At the r²SCAN level, WC-type NbN (space group P-6m2) shows a net magnetic moment of 0.00 μB/formula unit.

At the r2SCAN+U level, Mn₃MoO₆ (space group R3) (remark: the magnetic order is undecided) shows a magnetic moment per formula unit of 5.0 μB.

According to r²SCAN, LaSc₃InN₅ (space group P3) has a net moment of 0.00 μB per formula unit.

At the r²SCAN level, Mn₂Fe₇ (space group P3̄m1) shows a total magnetic moment of 26.2 μB/formula unit.

At the GGA-PBEsol level, Nb₂Mn₃Ge (space group R3̄m) (remark: other calculations of this phase find no net moment) shows a magnetic moment per formula unit of 2.88 μB.

At the r²SCAN level, ZnSc₂S₄ thiospinel shows a magnetic moment per formula unit of 0.00 μB.

According to WC, CuCo₅Ge₃ (space group P6₃/mcm) has a total spin moment per formula unit of 1.86 μB.

According to optB86b-vdW, nickel(II) telluride (space group R3̄m) has a magnetic moment of 0.00 μB/formula unit.